First-principles data

[r²SCAN] Al1 Mn2 Rh4 Sn1 (P4/mmm): cell volume (8 atoms) = 115.3 Å³, volume per atom = 14.41 Å³
[PET-OMat-S (machine-learned potential)] Ag2 Cu1 In1 (Imm2) (remark: doubtful): cell volume (8 atoms) = 139.4 Å³, volume per atom = 17.43 Å³
[r²SCANh] Hf8 La5 Lu3 O28 (R3m): cell volume (hexagonal axes, 132 atoms) = 1779 Å³, volume per atom = 13.48 Å³
[GGA-PBEsol] Ag4Zn2Ga (Cmmm): cell volume (14 atoms) = 231.8 Å³
[HSE] In4 Ni1 Pd1 (P4/mmm): cell volume = 124.3 Å³, number of formula units Z = 1
[SevenNet-l3i5 (machine-learned potential)] Ag1 Br6 Cu1 (R-3) (remark: doubtful: it relaxed to a cell whose proportions differ from the given one's by over 8%): cell volume (hexagonal axes, 24 atoms) = 683.3 Å³, volume per atom = 28.47 Å³
[SevenNet-l3i5 (machine-learned potential)] Pt1 Sn1 (Pm-3m): cell volume = 38.63 Å³, number of formula units Z = 1
[r²SCAN] Cl1 Mg1 O2 Sb1 (P2_1/m): cell volume = 163.8 Å³, number of formula units Z = 2
[r²SCAN+U+rVV10] Cl6 Cu1 Hg1 Rb2 (I4/mmm): cell volume (Z = 2) = 535.2 Å³
[HISS+SOC] Cd1 Cu2 Se2 Si1 Te2 (C2): cell volume (Z = 2) = 401.9 Å³
[r²SCAN+rVV10] Bi1 Cl6 Cs1 In2 (R3): cell volume (hexagonal axes) = 1008 Å³, number of atoms in the cell = 30
[GGA-PBEsol] Ag1 Cu1 Ga2 (I4/mmm): cell volume (Z = 2) = 120.0 Å³, volume per atom = 15.01 Å³
[r²SCAN] Ga4 S1 Se5 (P1): cell volume (10 atoms) = 246.0 Å³, volume per atom = 24.60 Å³
[PBE+D4] Hg1 Mg1 S2 (P-4m2): cell volume (4 atoms) = 97.71 Å³, volume per atom = 24.43 Å³
[r²SCAN] Au5 Sb3 (P4/mmm): cell volume (Z = 1) = 177.0 Å³, volume per atom = 22.13 Å³
[PET-MAD-S 1.6 (machine-learned potential)] β-Sn (I41/amd): cell volume (4 atoms) = 110.3 Å³
[r²SCAN] B4 Ir4 Lu1 (I4_1/acd): cell volume (72 atoms) = 846.0 Å³
[r²SCAN] Rb3LuF6 (Fm-3m): cell volume (Z = 4) = 852.8 Å³, volume per atom = 21.32 Å³
[r²SCAN+rVV10] beryllium telluride (P4/nmm): cell volume (Z = 2) = 95.85 Å³
[GGA-PBEsol] Br5 Cl1 K2 Zr1 (I4mm): cell volume (18 atoms) = 565.8 Å³
[r²SCAN+D3(BJ)] S1 Se3 Sn1 Zr1 (Pmn2_1): cell volume = 307.6 Å³, number of formula units Z = 2
[RPBE] rock-salt lanthanum monoarsenide: cell volume = 243.6 Å³, number of atoms in the cell = 8
[r²SCAN] Al4 Fe1 Ir2 (R-3m): cell volume (hexagonal axes, 21 atoms) = 307.2 Å³
[PET-OMAD-S+D3(BJ) (machine-learned potential)] RbAu2AsS4 (I222) (remark: doubtful: it relaxed to a cell whose proportions differ from the given one's by over 8%): cell volume = 380.4 Å³, number of atoms in the cell = 16
[HSE] Sr2OSe (P4/nmm): cell volume = 199.2 Å³, number of atoms in the cell = 8, volume per atom = 24.90 Å³
[r²SCAN] SrAl2Ge2O8 (P-3): cell volume (Z = 1) = 190.4 Å³, volume per atom = 14.65 Å³
[r²SCAN] Y2MnCo3 (P6/mmm): cell volume (12 atoms) = 214.2 Å³
[r²SCAN] KBC (P63/mmc): cell volume = 69.11 Å³, number of formula units Z = 2, volume per atom = 11.52 Å³
[GGA-PBE] wurtzite GaAs (P63mc): cell volume = 95.03 Å³, number of atoms in the cell = 4
[r²SCAN] Ni4 O17 Pr8 (C2): cell volume = 738.9 Å³, number of atoms in the cell = 58
[r²SCAN] As1 O5 Ti1 Tl1 (Pna2_1): cell volume (64 atoms) = 951.0 Å³
[SevenNet-0+D3(BJ) (machine-learned potential)] Rb2CaMgF6 (Fm-3m): cell volume = 625.9 Å³, number of formula units Z = 4